Calculated properties

r²SCAN predicts that V_{O}× in Ag₃In₂(PO₄)₃ (C2/c, No. 15) (at (0.14, 0.07, 0.33), Wyckoff 8f, μ_O at the O-rich limit) has an energy of formation of 3.6 eV.